Simulation summary

formula, space group, method, result, measured
rhombohedral EuNbN2, "R-3m, #166", "PBEsol, Reuss's bound at 300 K", Reuss bulk modulus at 300 K by PBEsol 209 GPa, -
hexagonal SnS, "P-6m2, #187", PBEsol, density 5.376 g/cm³; mean distance to the nearest neighbour 2.881 Å; lattice constant a 3.784 Å; lattice constant c 3.754 Å; mean distance from the Sn site to its 6 nearest neighbours 2.881 Å, "SnS (herzenbergite, Pnma): density = 5.22 g/cm³"